DFT results

V2Se3SN6Cl4 (P1)
functional: rev-vdW-DF2
cell volume (Z = 1): 303.7 Å³